Simulation summary

Ag₃NbSe₂Te₂ (space group Cmm2) | r2SCAN and r2SCAN+rVV10 (remark: signs depend on the cell's orientation) | purely electronic Pockels coefficient r51 1.29 pm/V | purely electronic Pockels coefficient r33 -1.05 pm/V | purely electronic Pockels coefficient r13 1.21 pm/V | purely electronic Pockels coefficient r23 -0.24 pm/V | purely electronic Pockels coefficient r42 -0.25 pm/V
Ge₄SSe₃ (space group P1̄), Hf_Ge, site 2i at 0.24 0.62 0.62 | r2SCAN+rVV10 with HSE06 band edges (remark: further charges may be stable) | zero-phonon line energy E_ZPL for capture of a hole by the defect with charge +1 0.73 eV | E_rel (h⁺ capture at q = +1) 0.16 eV | avg. phonon energy (h⁺ capture at q = +1) 28 meV | classical energy barrier for hole capture by multiphonon emission at charge +1 0.49 eV | vertical emission energy for radiative hole capture by the +1 state 0.57 eV | FWHM at 300 K of the luminescence from hole capture by a centre of charge +1 0.23 eV
Ba3TiMoO8 (space group R3m) | r2SCAN meta-GGA | energy above the convex hull 21 meV per atom | cohesion energy 6.04 eV per atom | ρ_calc 5.20 g cm⁻³
Li19Ga8C48 (space group P3m1) | r2SCAN+rVV10 | ΔEf -0.10 eV per atom
BaCu₁₄O₈ (space group Pban) | r2SCAN+U | magnetization M 0.00 Bohr magnetons per atom
Sr2Mg2Zn (space group C2/c) | r2SCAN meta-GGA | lightness (L*) 86 | a* (CIELAB colour) -1 | b* value 4 | C* (CIELAB color) 4
cubic cuprous nitride, V_N, in equilibrium with the phases into which the crystal would decompose | r2SCAN with HSE06 band edges | formation energy at the VBM for charge state +1 0.27 eV | formation energy at the VBM for charge state 0 1.12 eV
half-Heusler zirconium nickel stannide (space group F4̄3m), V_Sn, in the growth that favours it most | r2SCAN with HSE06 band edges (remark: further charges may be stable) | formation energy at the VBM for charge state +2 3.08 eV | formation energy at the VBM for charge state +1 3.23 eV | formation energy at the VBM for charge state 0 3.51 eV
BiLa₅Te₅ (space group C2/m) | r2SCAN+rVV10 | La–Te nearest-neighbor distance 3.19 Å | La–Bi nearest-neighbor distance 3.24 Å
dysprosium sesquisulfide (space group Pnma), at 300 K | r2SCAN meta-GGA | lattice thermal conductivity 2.5 W/(m K) | lattice thermal conductivity without isotope scattering 2.5 W/(m K) | κL at 100 nm grain size 1.9 W/(m K) | phonon thermal diffusivity Dph 1.4 mm²/s | isochoric volumetric heat capacity 1.79 MJ/(m³ K) | heat-capacity-weighted relative anharmonic linewidth (% of phonon frequency) 2.2
MgSe₅Zn₄ (space group I4̄m2) | PET-MAD-S 1.6 (machine-learned potential) | c44 35.30 GPa | Poisson's ratio (Voigt–Reuss–Hill average) 0.300 | isotropic aggregate VP 4.401 km s⁻¹ | speed of sound (shear waves, polycrystal) 2.353 km s⁻¹ | Debye temperature derived from elastic moduli 273.6 K
O₈Sr₆Ti (space group Fm3̄m) | DD-PBE0+SOC | theoretical lowest direct bandgap 5.744 eV
NbO₉Te₃ (space group Cc) | r2SCAN meta-GGA | effective mass of electrons 1.80 m0
Sb₂SrZn₂ (space group P3̄m1), holes | HSE06+SOC | maximum power factor divided by relaxation time at 300 K 4.1 ×10¹⁰ W/(m K² s) | maximum power factor divided by relaxation time at 600 K 9.8 ×10¹⁰ W/(m K² s) | maximum power factor divided by relaxation time at 900 K 18 ×10¹⁰ W/(m K² s)
C₁₀H₁₄N₂O₂S (space group P1̄) | r2SCAN+rVV10 | effective mass of electrons 3.20 m0
Al₃Ba₂Ga₄Zn (space group P4̄m2) | r2SCAN meta-GGA | Ga–Al nearest-neighbor distance 2.66 Å | Zn–Ga nearest-neighbor distance 2.67 Å | Ba–Ga nearest-neighbor distance 3.47 Å
GaMn₄Pb₃ (space group R3), on the lattice of Mn4GaGe3 | PBEsol+DMFT | largest long-lived d-shell local moment in the paramagnetic state 1.842 μ_B | maximum short-time (τ = 0) d-shell moment 2.559 μ_B | quasi-particle mass in units of the bare band mass 3.785
platinum disulphide (space group R3̄m), F_S | DD-RSH-CAM | (+/0) defect level above the top of the valence band 0.91 eV | (+/0) defect level below the bottom of the conduction band 0.81 eV | (0/-) defect level above the top of the valence band 1.59 eV | (0/-) defect level below the bottom of the conduction band 0.13 eV | (-/2-) defect level above the top of the valence band 1.64 eV | (-/2-) defect level below the bottom of the conduction band 0.08 eV
Sc3GeS2 (space group Immm) | r2SCAN meta-GGA | magnetization M 0.00 Bohr magnetons per atom
V4CrAl (space group C2/m) | r2SCAN meta-GGA | ρλ product along the least favorable axis 30.2 ×10⁻¹⁶ Ω m²
Al₂As₂K₂O₇ (space group P3̄m1) | r2SCAN+SOC | VB spin splitting 0.00 meV | valence-band spin-splitting strength αv 0.00 eV Å | spin splitting of the conduction band 0.00 meV | conduction-band spin-splitting constant α 0.00 eV Å
monoclinic Co₂Al₉(001) deposited on SiC(110) (F4̄3m), coincidence cell 4 | r2SCAN+rVV10 (remark: this method failed a lab check: work of separation) | work of separation 3.22 J/m^2
S₄Sc₅Se (space group Immm) | r2SCAN meta-GGA | lightness (L*) 83 | a* (CIELAB colour) -6 | b* value 46 | C* (CIELAB color) 46
C₂Cu₂N₂SSe (space group Pc), 2 + 2 superlattice | DFT (PBEsol) | ΔEf 0.23 eV per atom